Calculated properties

[GGA-PBEsol] CrNbO6Sr2 (Fm-3m), AFM stacking of FM (001) layers: net moment = 0.0 μB/atom
[r2SCAN meta-GGA] O3OsSr (C2/m): electrons per atom (filled shells, Os 5d) = 5.6, band centre from the valence band top (filled shells, Os 5d) = -5.03 eV, electrons per atom (filled shells, O 2p) = 5.0, band centre from the valence band top (filled shells, O 2p) = -3.95 eV
[PET-OMAD-S (machine-learned potential)] AuPt2Sc (P4/mmm) (remark: without LO-TO splitting): top optical phonon = 218 cm-1
[r2SCAN meta-GGA] Ca7Mg2Sr2 (C2/m): nearest neighbours (Ca–Mg) = 3.39 Å, nearest neighbours (Sr–Mg) = 3.72 Å, nearest neighbours (Ca–Ca) = 3.80 Å
[r2SCAN meta-GGA] Hf2AlSn (P21/m): reflectance (450 nm) = 44 %, reflectance (550 nm) = 47 %, reflectance (633 nm) = 50 %, reflectance (650 nm) = 50 %
[r2SCAN+rVV10] GaSiPS (P3m1): rms displacement along one axis at 0 K (Ga) = 0.044 Å, rms displacement along one axis at 0 K (Si) = 0.050 Å, rms displacement along one axis at 0 K (P) = 0.050 Å, rms displacement along one axis at 0 K (S) = 0.051 Å
[r2SCAN+rVV10] ILuO3Ti (C2/m): mean electron mass = 7.40 m_e
[HSE06 hybrid DFT] Hf2LuNO4 (Cmcm): net moment = 0.0 μB/atom
[r2SCAN+rVV10] Br4Cs2Zn (Pnma), (001) surface, terminated by Cs over 2 Br: surface energy = 0.2 J/m2
[SevenNet-l3i5 (machine-learned potential)] N4VW3 (Imm2): lowest optical phonon at the zone centre (negative if imaginary) = 48.75 cm⁻¹
[mBEEF] Ba2MnO6W (I4/mmm), molybdenum substitutional on tungsten (Mo(W)), site fraction 1/4 (remark: not the ground state): net spin moment of the cell = 20 μB, largest spin moment on one atom = 4.478 μB
[r2SCAN meta-GGA] Co2InZr6 (Immm): mean Bader charge (Zr) = 0.93 e, mean Bader charge (Co) = -1.97 e, mean Bader charge (In) = -1.63 e
[r2SCAN meta-GGA] CHfMn2Si (Cmcm): resistivity times mean free path along worst axis = 29.4 ×10⁻¹⁶ Ω m²
[r2SCAN meta-GGA] GeO3Sr (P21/c): field gradient Vzz (Sr) = -6.99 ×10²¹ V/m², field gradient's asymmetry (Sr) = 0.80, quadrupole coupling size (Sr) = 51.5 MHz, highest NQR line (Sr) = 8.13 MHz, field gradient Vzz (Ge) = -8.39 ×10²¹ V/m², field gradient's asymmetry (Ge) = 0.57
[r2SCAN meta-GGA] Sr4Ru3O10 (I4/mmm): net moment = 0.4 μB/atom
[r2SCAN meta-GGA] AlScZn (Imma): electrons per atom (filled shells, Sc 3d) = 2.0, band centre from the Fermi level (filled shells, Sc 3d) = -1.43 eV, electrons per atom (filled shells, Zn 3d) = 9.9, band centre from the Fermi level (filled shells, Zn 3d) = -7.57 eV, electrons per atom (filled shells, Al 3p) = 2.9, band centre from the Fermi level (filled shells, Al 3p) = -3.23 eV